DFT results

| Formula | Functional | N 1s BE shift [eV] | ΔBE(Si 2p, right atom) [eV] |
|---|---|---|---|
| F-Si(NH)-O-Si-OCH3 surface dimer | VASP (PBE, initial state) | -0.49 | 0.82 |